Simulation summary

compound, space group, theory, modulus of rigidity [GPa], elastic modulus (E) [GPa], negative ratio of transverse to axial strain, density [g/cm3], bulk modulus [GPa], universal anisotropy factor AU
ScSbO4, "I4_1md, tetragonal", r²SCAN, 95.2, 245, 0.29, 5.39, 190, 2.1
Mg2Ir5B2As, P4/mbm, r²SCAN, 97.9, 257, 0.31, 14.1, 230, 0.09